Ag2Zn5Al in Pbam by DFT (r2SCAN) -> nearest neighbours (Ag–Zn) 2.71 Å, nearest neighbours (Zn–Al) 2.72 Å, nearest neighbours (Zn–Zn) 2.72 Å
Ca3InP in C2/m by r2SCAN+rVV10 -> nearest neighbours (Ca–P) 2.77 Å, nearest neighbours (In–In) 2.95 Å
Sr4AgZn in P4/mmm by DFT (r2SCAN) -> nearest neighbours (Sr–Zn) 3.37 Å, nearest neighbours (Sr–Ag) 3.38 Å
CaMg3Bi3 in R-3 by r2SCAN+rVV10 -> nearest neighbours (Mg–Bi) 2.90 Å, nearest neighbours (Ca–Bi) 3.25 Å
YPdB4 in I4/mmm by DFT (r2SCAN) -> nearest neighbours (B–B) 1.67 Å, nearest neighbours (Pd–B) 2.21 Å, nearest neighbours (Y–B) 2.83 Å
NdBi2O4Br in P4/mmm by DFT (r2SCAN) -> nearest neighbours (Bi–O) 2.25 Å, nearest neighbours (Nd–O) 2.46 Å, nearest neighbours (Bi–Br) 3.51 Å
Y4NiCu3 in Pm by DFT (r2SCAN) -> nearest neighbours (Cu–Cu) 2.59 Å, nearest neighbours (Ni–Cu) 2.62 Å, nearest neighbours (Y–Cu) 2.80 Å, nearest neighbours (Y–Ni) 2.81 Å
Sr3Ag in P4/mmm by DFT (r2SCAN) -> nearest neighbours (Sr–Ag) 3.40 Å, nearest neighbours (Sr–Sr) 3.77 Å
BaSrSn2 in Pmc21 by DFT (r2SCAN) -> nearest neighbours (Sn–Sn) 2.95 Å, nearest neighbours (Ba–Sn) 3.51 Å, nearest neighbours (Sr–Sn) 3.56 Å
ZnAl3 in R-3m by DFT (r2SCAN) -> nearest neighbours (Zn–Al) 2.77 Å, nearest neighbours (Al–Al) 2.81 Å
Bi4O4I3Cl in Amm2 by r2SCAN+rVV10 -> nearest neighbours (Bi–O) 2.32 Å, nearest neighbours (Bi–Cl) 3.10 Å, nearest neighbours (Bi–I) 3.34 Å
Ni2TeS in I-42d by DFT (r2SCAN) -> nearest neighbours (Ni–S) 2.12 Å, nearest neighbours (Ni–Te) 2.54 Å
Y4MgPt in F-43m by DFT (r2SCAN) -> nearest neighbours (Y–Pt) 2.86 Å, nearest neighbours (Mg–Mg) 3.11 Å, nearest neighbours (Y–Mg) 3.36 Å
CaAgP in Pnma by DFT (r2SCAN) -> nearest neighbours (Ag–P) 2.66 Å, nearest neighbours (Ca–P) 2.93 Å
Y3InS in Pnma by r2SCAN+rVV10 -> nearest neighbours (Y–S) 2.67 Å, nearest neighbours (Y–In) 3.21 Å
HgNi5Br12 in C2/m by r2SCAN+U+rVV10 -> nearest neighbours (Ni–Br) 2.56 Å, nearest neighbours (Hg–Br) 2.77 Å